NbSc3O in Pm-3m by PBEsol+DMFT => Sommerfeld constant 20.025 mJ/(mol K²)
Mg3RhGa2 in Immm by PBEsol+DMFT => Sommerfeld constant 6.336 mJ/(mol K²)